Formula  Space group  Functional  Result
Pd3Cu  I4/mmm  r²SCAN  volume of the unit cell 113.3 Å³; number of atoms in the cell 8
Si3C  No. 186  HSE  conventional cell volume (8 atoms) 117.4 Å³
NaBiSe2  Fd-3m  MACE-MPA-0 (machine-learned potential)  unit cell volume (64 atoms) 1763 Å³
Zr36Au17C18P  No. 187  GGA-PBEsol  cell volume V (72 atoms) 1185 Å³; volume per atom 16.46 Å³